DFT results

r2SCAN meta-GGA predicts that Pt in Fm-3m has a unit cell volume (4 atoms) of 61.35 Å³.